Calculated properties

ordered SrIn0.5Ga1.5Al2 (space group P-4m2)
functional: r2SCAN
Sr 4d partial density of states at the Fermi level per eV per Sr atom: 0.18
In 5s partial density of states at the Fermi level per eV per In atom: 0.053
In 5p partial density of states at the Fermi level per eV per In atom: 0.16
Ga 4s partial density of states at the Fermi level per eV per Ga atom: 0.048
Ga 4p partial density of states at the Fermi level per eV per Ga atom: 0.20
Al 3p partial density of states at the Fermi level per eV per Al atom: 0.16

NaCuCrS3 (space group P21/m)
functional: r2SCAN
Cu 3d partial density of states at the Fermi level per eV per Cu atom: 0.42
Cr 3d partial density of states at the Fermi level per eV per Cr atom: 0.31
S 3p partial density of states at the Fermi level per eV per S atom: 0.38